r²SCAN run on Li2TaBiO6 [R3], +4.5% shear strain between [0001] and [11-20] finished: median optical transition energy E_med = 6.288 eV, strain energy per atom = 7.099 meV per atom, shearing stress = 4.598 GPa
HSE06+D3 run on Xe [P6_3/mmc, No. 194] finished: median optical transition energy E_med = 11.56 eV, E − E_bcc = -4.49 meV per atom
r²SCAN run on stannite Cu2ZnGeS4 [I-42m, No. 121], +3% uniaxial strain parallel to [001] finished: median optical transition energy E_med = 5.070 eV, strain energy per atom = 3.143 meV per atom, σ (uniaxial, tension positive) = 1.965 GPa
r2SCANh run on ordered CuAl0.5Ga0.5S2 [I-4, No. 82], (1,1) superlattice finished: median optical transition energy E_med = 7.050 eV
r²SCAN run on SnGe2SiSe8 [P-4] finished: median optical transition energy E_med = 5.112 eV
AK13 run on KNbO3 [Pm-3m, No. 221], +1% uniaxial strain parallel to [001] finished: median optical transition energy E_med = 5.188 eV
rev-vdW-DF2 run on ZnSeO4 [I41/a], -0.75% uniaxial strain along [100] finished: median optical transition energy E_med = 8.320 eV
mBEEF run on Ba2AgLiTe2F2 [P-4m2, No. 115], [001]–[100] shear strain: +6.75% finished: median optical transition energy E_med = 5.360 eV
r²SCAN run on LaHfSbO6 [P312], +1% biaxial strain in the (11-20) plane, other dimensions held finished: median optical transition energy E_med = 9.272 eV, strain energy per atom = 2.316 meV per atom, mean biaxial stress (tension positive) = 2.925 GPa
r2SCAN+rVV10 run on Sr3Sc2O5Te [P4/mmm] finished: median optical transition energy E_med = 6.823 eV
TASK run on hexagonal LiO [P6_3/mmc, No. 194] finished: median optical transition energy E_med = 12.69 eV
rev-vdW-DF2 run on Bi3Sb5O4S8 [Imm2] finished: median optical transition energy E_med = 2.021 eV, Bi2OS2–Sb2OS2 mixing energy (P4/nmm endmembers as reference) = -8.341 meV per atom
GAM run on Cs2GeClBr3 [Immm] finished: median optical transition energy E_med = 5.342 eV
r²SCAN run on BaSrAgBi [F-43m, No. 216] finished: median optical transition energy E_med = 0.983 eV
r²SCAN run on HfV2WO10 [P4, No. 75], at p = 7.5 GPa finished: median optical transition energy E_med = 5.832 eV
DFT-LDA run on chalcopyrite CuBSe2, +1% (100) biaxial strain finished: median optical transition energy E_med = 4.511 eV, strain energy per atom = 1.483 meV per atom, mean biaxial stress (tension positive) = 1.528 GPa
evGW0@r2SCAN run on GeSeS [Pmmn, No. 59], (4,4) superlattice finished: median optical transition energy E_med = 6.867 eV
M06-2X run on NaLiRaSnSe4 [I-4] (remark: doubtful: the result may have an error that comes from the set-up or the analysis) finished: median optical transition energy E_med = 9.180 eV
HSE06+BSE run on LiScS2 [P3m1, No. 156] finished: median optical transition energy E_med = 5.404 eV
r2SCAN+rVV10 run on TlI-type SnS finished: median optical transition energy E_med = 2.849 eV
HSE run on YCuMoWO8 [P1, No. 1] finished: median optical transition energy E_med = 6.758 eV
r²SCAN run on AgGaSO [C2, No. 5] (remark: doubtful: a label or description may not fit the structure that was computed) finished: median optical transition energy E_med = 6.274 eV